Formula  Symmetry  Case  Theory  Remark  Highest zone-center phonon [cm-1]
Li₃CuCl₄  R3m  -  PET-MAD-S 1.6+D3(BJ) (machine-learned potential)  without LO-TO splitting  423
O1-nickel dioxide  P-3m1  applied [1-100]–[0001] shear of +2.4%  HSE06+D3  without LO-TO splitting  711
Nb₂Pd  Fmmm  biaxially strained by -1% in the (100) plane  HSE06  doubtful: differences from other cells or methods may come from unequal k-meshes, smearings or other settings; without LO-TO splitting  239
MgZn₃Se₄  P-43m  -  PBEsol  without LO-TO splitting  298
Ge₃SnC₄  Pm  -  GFN1-xTB (tight binding)  without LO-TO splitting  1151
La2Pd2GeAs  P-6m2  -  PET-OMAD-S (machine-learned potential)  without LO-TO splitting  203
CsZnTlF₄  I4mm  -  r2SCAN  without LO-TO splitting  404
Cu₂Ge₃O₈  C2/m  -  r²SCAN+U  without LO-TO splitting  743
BiSnO₂F  P2₁/m  -  r2SCAN  without LO-TO splitting  512
Sr₃Ga₂SnPb  Imm2  with the lattice vectors of Sr₃Ga₂SnGe  PET-OMAD-S (machine-learned potential)  without LO-TO splitting  269
pseudowollastonite-type strontium metasilicate  -  -  r2SCAN  without LO-TO splitting  1149
FeAs₂O  Pmc2₁  -  r²SCAN+rVV10  without LO-TO splitting  523
PbSbSe₂I  C2/m  -  SevenNet-0 (machine-learned potential)  without LO-TO splitting  189
Na₅Fe₃F₁₄  P4/mnc  -  r²SCAN+U  has imaginary modes; without LO-TO splitting  604
Rb₂SeCl₄IBr  I4mm  biaxially strained by +2.4% in the (110) plane  PBEsol  without LO-TO splitting  264
Ta₃NbW₂C₃  P3m1  -  PET-OMat-S (machine-learned potential)  without LO-TO splitting  651
Sr₂AuO₂Br  R-3m  -  r2SCAN  without LO-TO splitting  596
AgCu4F7  Imm2  -  r2SCAN  without LO-TO splitting  550
SrMg₅Bi₄  P-3m1  -  SevenNet-l3i5 (machine-learned potential)  without LO-TO splitting  186
Li₂HgBr₂I₂  P1  -  PET-OMat-S (machine-learned potential)  without LO-TO splitting  326
Al₄PAs₂Sb  P-4m2  -  PET-OMAD-S (machine-learned potential)  without LO-TO splitting  411
Ba₃Dy₂O₅Cl₂  I4/mmm  -  r2SCAN  has imaginary modes; without LO-TO splitting  692
NiCrSb₂  P6₃/mmc  -  HSE06  not the ground state; without LO-TO splitting  220
CuMg₁₄ZnO₁₆  Pmmm  -  r2SCAN  has imaginary modes; without LO-TO splitting  626
KLiZnTe2  P3m1  -  SevenNet-l3i5 (machine-learned potential)  without LO-TO splitting  304
BiP4O12  C2/c  -  r2SCAN  without LO-TO splitting  1192
C₁₀H₁₀O₄Te₂  P-1  -  rVV10  without LO-TO splitting  3093
Pd₇Pb  I4/mmm  -  HSE06  without LO-TO splitting  201
V₂Pd₃Pt₃  Fmmm  -  MACE-MPA-0 (machine-learned potential)  without LO-TO splitting  240
LiBiO2  P4/nmm  -  r²SCAN+rVV10  has imaginary modes; without LO-TO splitting  697
MoCoGa  F-43m  -  PBEsol  without LO-TO splitting  290
Gd5In3O  I4/mcm  -  r2SCAN  without LO-TO splitting  385